Calculated properties

Within DFT (r2SCAN), Ru7Al [Fm-3m] is found to have a density ρ of 11.18 g/cm³, an average distance from each atom to its closest neighbor of 2.682 Å, an a-axis lattice constant of 7.586 Å and a ⟨d⟩ from the Ru site to its 12 NNs of 2.682 Å. Within DFT (r2SCAN), GeTaN3 [P61] is found to have a density ρ of 6.64 g/cm³, a signed distance to the hull of all other phases (positive above) of 198 meV per atom and an E_coh of 5.80 eV per atom. ordered Cs1.5Rb0.5PdTe2 [C2] was studied in DFT (r2SCAN), where its density ρ equals 5.243 g/cm³, its average distance from each atom to its closest neighbor equals 3.125 Å, its a-axis lattice constant equals 9.327 Å, its unit-cell parameter b equals 11.17 Å, its unit-cell edge length c equals 8.170 Å and its lattice angle β of the conventional cell equals 116.1 deg. LaAgZn2Al [Imm2] was studied in DFT (r2SCAN), where its density ρ equals 6.550 g/cm³, its average distance from each atom to its closest neighbor equals 2.719 Å, its a-axis lattice constant equals 4.328 Å, its unit-cell parameter b equals 4.352 Å, its unit-cell edge length c equals 10.89 Å and its ⟨d⟩ from the La site to its 16 NNs equals 3.408 Å. FeTiO3 [Cc] was studied in r2SCAN+U, where its density ρ equals 4.79 g/cm³ and its signed distance to the hull of all other phases (positive above) equals 25 meV per atom. When FeTiO3 (rhombohedral, R-3) is measured, the density is 4.72 g/cm³ (298 K). Within r2SCAN+rVV10, Li4Ge [I4/m] is found to have a density ρ of 2.14 g/cm³, a signed distance to the hull of all other phases (positive above) of 12 meV per atom, an E_coh of 2.43 eV per atom and an electronic DOS g(E_F) of 0.12 per eV per atom. Within r2SCAN+rVV10, ZnI2 [I41/acd] is found to have a density ρ of 4.85 g/cm³, a signed distance to the hull of all other phases (positive above) of -168 meV per atom and an E_coh of 2.20 eV per atom. Experiment gives it a density of 4.736 g/cm³ (298 K) and a cohesive energy of 1.91 eV per atom (heats of formation). Within r2SCAN+rVV10, glassy 61.3HfO2-15.6Al2O3-23.1SiO2 (mol%) (remark: a learned potential made the glass) is found to have a density ρ of 6.48 g/cm³. ordered Ga0.75Al0.25P [P-43m] was studied in DFT (r2SCAN), where its density ρ equals 3.68 g/cm³, its signed distance to the hull of all other phases (positive above) equals 3 meV per atom and its E_coh equals 3.79 eV per atom. Within DFT (r2SCAN), KSrGeNbO6 [P63/mmc] is found to have a density ρ of 5.24 g/cm³, a signed distance to the hull of all other phases (positive above) of 49 meV per atom and an E_coh of 5.60 eV per atom. Within r2SCAN+rVV10, glassy 67HfO2-33SrO (mol%) (remark: a learned potential made the glass) is found to have a density ρ of 7.69 g/cm³. SrGe2F11 [Ima2] was studied in DFT (r2SCAN), where its density ρ equals 3.22 g/cm³. BaRh2SiS6 [C2/m] was studied in DFT (r2SCAN), where its density ρ equals 4.22 g/cm³, its signed distance to the hull of all other phases (positive above) equals 147 meV per atom and its E_coh equals 4.48 eV per atom. Co5Cu2Ti7 [P4/mmm] was studied in DFT-PBEsol, where its density ρ equals 6.917 g/cm³, its average distance from each atom to its closest neighbor equals 2.550 Å, its a-axis lattice constant equals 2.954 Å, its unit-cell edge length c equals 20.82 Å and its mean distance between the Ti site and its first-shell neighbors equals 2.664 Å. Within r2SCAN+rVV10, glassy Sb24As17Se51Te8 (remark: a learned potential made the glass) is found to have a density ρ of 5.026 g/cm³, a tensile modulus of 17.849 GPa, a mean coordination of 2.517, a mean bond length of 2.594 Å and a formation energy relative to the pure elements of -0.102 eV per atom. glassy Ge38As23Te39 was studied in r2SCAN+rVV10 (remark: a learned potential made the glass), where its density ρ equals 5.33 g/cm³. Within DFT (r2SCAN), Pd6Ag3Sb [C2/m] is found to have a density ρ of 11.22 g/cm³, a signed distance to the hull of all other phases (positive above) of 5 meV per atom, an E_coh of 3.79 eV per atom and an electronic DOS g(E_F) of 0.33 per eV per atom. Within r2SCAN+rVV10, glassy 76SnO2·24ZnO (remark: a learned potential made the glass) is found to have a density ρ of 6.44 g/cm³. Within r2SCAN+rVV10, Cu2CdGeTe2S2 [Fmm2] is found to have a density ρ of 5.56 g/cm³, a signed distance to the hull of all other phases (positive above) of 62 meV per atom and an E_coh of 3.41 eV per atom. glassy 44.9Al2O3-55.1TiO2 (mol%) was studied in r2SCAN+rVV10 (remark: a learned potential made the glass), where its density ρ equals 3.569 g/cm³, its tensile modulus equals 153.197 GPa, its average number of nearest neighbors per cation equals 5.099, its mean bond length equals 1.876 Å and its formation energy relative to the pure elements equals -3.254 eV per atom. Sc2Fe3Al [R-3m] was studied in DFT (r2SCAN), where its density ρ equals 5.14 g/cm³, its signed distance to the hull of all other phases (positive above) equals 14 meV per atom, its E_coh equals 4.53 eV per atom and its electronic DOS g(E_F) equals 0.61 per eV per atom. NaPS2 [Cc] was studied in DFT (r2SCAN), where its density ρ equals 2.127 g/cm³, its average distance from each atom to its closest neighbor equals 2.275 Å, its a-axis lattice constant equals 12.47 Å, its unit-cell parameter b equals 5.754 Å, its unit-cell edge length c equals 5.545 Å and its lattice angle β of the conventional cell equals 112.0 deg. Within DFT (r2SCAN), Ti3BiN [Pm-3m] is found to have a density ρ of 7.92 g/cm³, a signed distance to the hull of all other phases (positive above) of 197 meV per atom, an E_coh of 5.00 eV per atom and an electronic DOS g(E_F) of 0.71 per eV per atom. Within DFT (r2SCAN), Mg2As2O7 [P21/c] is found to have a density ρ of 4.13 g/cm³, a signed distance to the hull of all other phases (positive above) of 26 meV per atom and an E_coh of 4.66 eV per atom. As measured, Mg2As2O7 (thortveitite type, C2/m) has a density of 3.982 g/cm³ (directly measured density).